1. disodium carbonate (Na2CO3) (Cc, no. 9): HSE calculated Eg^dir 6.19 eV
2. rock-salt burnt lime, +1.5% axial strain in the [001] direction: rSCAN calculated Eg (direct) 4.565 eV; vs lab value: unstrained CaO (NaCl type, Fm-3m): smallest direct gap 6.88 eV (single crystal, 2 K, direct gap at X point)
3. layered RhLiO2 (R-3m, no. 166): HSE calculated E_gap 3.36 eV
4. rock-salt baria: PET-OMAD-S (machine-learned potential) Voigt–Reuss–Hill shear modulus 38.11 GPa, Young's modulus (Voigt–Reuss–Hill average) 97.32 GPa, second-order elastic constant C11 132.6 GPa, second-order elastic constant C12 42.67 GPa, second-order elastic constant C44 34.13 GPa, highest zone-center phonon frequency of the computed cell 166.1 cm-1; vs lab value: shear modulus 36.7 GPa (rock salt, 280 K, adiabatic, Hill average of single-crystal constants, ultrasonic pulse), C11 121 GPa (rocksalt), C12 49 GPa, C44 34.4 GPa (cubic, single crystal, 298 K)
5. Rh6TiTa (Fm-3m, no. 225): DFT-LDA cell volume per atom 13.7 Å³/atom
6. Ga2SbP (P-4m2, no. 115): PET-OMAD-S (machine-learned potential) Voigt–Reuss–Hill shear modulus 34.32 GPa, Young's modulus (Voigt–Reuss–Hill average) 86.70 GPa, highest zone-center phonon frequency of the computed cell 320.0 cm-1, ΔH_mix relative to GaSb (F-43m) and GaP (F-43m) 59.67 meV/atom, Voigt-Reuss-Hill Poisson ratio ν_VRH 0.263, isotropic aggregate VP 4.597 km/s
7. Mn7O12 (P-1, no. 2): r²SCAN calculated Eg^dir 0.95 eV
8. Ag2SbTeO7 (Imma, no. 74), compare: mixture: BEEF-vdW against the same mixture ΔE vs. competing-phase mixture (BEEF-vdW) 70 meV/atom
9. scheelite-type potassium tetraoxorhenate(VII), gap: HSE06, wavelength: 589, thickness: 500: r2SCAN with independent particles and HSE06's gap, at long wavelengths static refractive index in the independent-particle approximation 1.83, IPA birefringence Δn(0) in the static limit 0.005; vs lab value: refractive index 1.643 (tetragonal, at 589 nm)
10. MoBe4N4 (P6_3/mmc, no. 194): r²SCAN formation energy from the elements -0.93 eV/atom
11. B2AsSb (P-4m2, no. 115): GGA-PBEsol softest optical mode frequency at q = 0 (negative if unstable) 153.4 cm-1, average κL at 300 K 291.4 W/m-K, phonon thermal conductivity perpendicular to the c-axis at 300 K 337.1 W/m-K, c-axis lattice thermal conductivity at 300 K 200.1 W/m-K, Tr(κL)/3 at 300 K with zero isotopic mass variance 381.1 W/m-K
12. sodium ferrate(V) (Na3FeO4) (I-42m, no. 121): r2SCAN+U calculated Eg^dir 1.13 eV
13. Tl3CdTb2 (Cmmm, no. 65): r²SCAN (remark: 4f levels left out) calculated E_gap 0.00 eV
14. MgSnO3 (R3c): r2SCAN+rVV10 cell volume per atom 11.0 Å³/atom
15. ZrTiN2Cl2 (Pmm2): r2SCAN+rVV10 cell volume per atom 18.1 Å³/atom
16. NiV2F12 (R-3): r2SCAN+U (remark: the magnetic order is undecided) maximum magnetic moment on an individual atom 1.76 μ_B, spontaneous magnetization 0.00 T, ferromagnetic stabilization energy relative to the lowest competing magnetic order -0.3 meV per magnetic atom